First-principles data

We ran r2SCAN+rVV10 on rhombohedral Cs₃Er₂Br₉ [R3̄c] and found that its vibrational entropy at 50 K is 178 J/(mol K), its vibrational entropy at 100 K is 360 J/(mol K), its vibrational entropy at 200 K is 581 J/(mol K), its vibrational entropy at 298 K is 717 J/(mol K), its vibrational entropy at 600 K is 958 J/(mol K) and its vibrational entropy at 1000 K is 1135 J/(mol K). We ran r2SCAN on LaIr2Ge2 [P4/nmm] and found that its vibrational entropy at 50 K is 23.5 J/(mol K), its vibrational entropy at 100 K is 70.0 J/(mol K), its vibrational entropy at 200 K is 141.0 J/(mol K), its vibrational entropy at 298 K is 187.5 J/(mol K), its vibrational entropy at 600 K is 272.5 J/(mol K) and its vibrational entropy at 1000 K is 336.0 J/(mol K). When hexagonal W₃MoTe₂Se₆ [P6̄m2] is calculated with r2SCAN+rVV10, the vibrational entropy at 50 K is 36 J/(mol K), the vibrational entropy at 100 K is 121 J/(mol K), the vibrational entropy at 200 K is 274 J/(mol K), the vibrational entropy at 298 K is 382 J/(mol K), the vibrational entropy at 600 K is 583 J/(mol K) and the vibrational entropy at 1000 K is 734 J/(mol K). When K3ScSi2O7 [P63/mmc] is calculated with r2SCAN, the vibrational entropy at 50 K is 17 J/(mol K), the vibrational entropy at 100 K is 70 J/(mol K), the vibrational entropy at 200 K is 178 J/(mol K), the vibrational entropy at 298 K is 265 J/(mol K), the vibrational entropy at 600 K is 452 J/(mol K) and the vibrational entropy at 1000 K is 608 J/(mol K).